Within rSCAN, Ti₂Pt₂GePb (R3m) is found to have a volume of the conventional unit cell (hexagonal axes) of 344.4 Å³ and a number of formula units Z of 3.